Computed values

Formula; Symmetry; Method; Result
cubic WMo15; Pm-3m, no. 221; r²SCAN+SOC; "volume of the conventional unit cell 250.4 Å³; number of formula units Z 1"
Pt2NiSi; Fmmm; GGA-PBEsol; "volume of the conventional unit cell (32 atoms) 419.6 Å³; volume per atom 13.11 Å³"